Computed values

When niobium replacing molybdenum in bulk Janus 3R-MoSeS is calculated with DD-RSH-CAM, the transition level ε(-/0) measured from the VBM is 0.08 eV and the transition level ε(-/0) measured down from the CBM is 1.26 eV.
When SnCs<sub>2</sub>I<sub>6</sub> double perovskite is calculated with r2SCAN+rVV10, harmonic (remark: without LO-TO splitting), the ω<sub>max</sub>(Γ) is 162 cm⁻¹.